Calculated properties

Crystal  Symmetry  Functional  Remark  Net moment [μB/formula unit]
PdIn4  P4/mcc  r2SCAN+rVV10  -  0.00
Re3B  Cmcm  r²SCAN  -  0.00
triclinic K2Mo4O13  -  r²SCAN  -  0.00
V3O4  Fd-3m  r²SCAN  the magnetic order is undecided  0.00
PbSn  P4/mmm  GGA-PBEsol  -  0.00
LiFePb2O6  R3  r²SCAN  another spin order may be lower  1.27
Ta2CoSi2  P4/mbm  GGA-PBE  -  0.00
MgSnSe2  Pnma  r2SCAN+rVV10  -  0.00